Within r²SCAN, for the best-conducting or the mean polarisation, PdPt<sub>2</sub>Al<sub>6</sub> (P-3m1, No. 164) is found to have an energy of the lowest plasmon for the best-conducting or the mean polarisation of 3.05 eV.
Within r²SCAN, for the best-conducting or the mean polarisation, MgCu5Cd4 (P4/m) is found to have an energy of the lowest plasmon for the best-conducting or the mean polarisation of 10.46 eV.